Within DFT (r2SCAN), the (0001) surface of Pb2FeOsO6 (space group R3) (remark: may be polar) is found to have a surface energy of 0.80 J/m².

Within r2SCAN+rVV10, a (101)-oriented Cd2SnAs4 surface (space group Pnma) (Cd2As termination above As) is found to have a surface energy of 0.61 J/m².

The (100) surface of YPt3B (space group P4mm) (ending in half a plane of YPt over Pt2B) was studied in DFT (r2SCAN), where its surface energy equals 1.96 J/m².

Within DFT (r2SCAN), a (120)-oriented NaInS2 surface (space group Pna21) is found to have a surface energy of 0.51 J/m².

Within DFT (r2SCAN), the (10-1) surface of Nd5Ta2O12 (space group C2/m) is found to have a surface energy of 1.11 J/m².

Within r2SCAN+U, a (11-1)-oriented NiAlO2 surface (space group P21/m) is found to have a surface energy of 1.07 J/m².

Within DFT (r2SCAN), a (111)-oriented Fe3GeH surface (space group Pm-3m) is found to have a surface energy of 1.23 J/m².

a (31-4)-oriented Na4CdO3 surface (space group Cc) was studied in r2SCAN+rVV10 (remark: may be polar), where its surface energy equals 0.70 J/m².

Within DFT (r2SCAN), the (20-21) surface of LaPt4Hg (space group P63mc) is found to have a surface energy of 1.28 J/m².

Within hybrid DFT (HSE06), the (100) surface of La4HfAs5 (space group I4) (4.7 Å film) (remark: doubtful: it includes the strain energy of another functional's geometry) is found to have a surface energy of 1.06 J/m².

Within DFT (r2SCAN), a (10-14)-oriented GaAl(PO4)2 surface (space group P3121) is found to have a surface energy of 0.80 J/m².

a (10-16)-oriented Mn3Co2As5 surface (space group P63/mmc) was studied in DFT (r2SCAN), where its surface energy equals 1.00 J/m².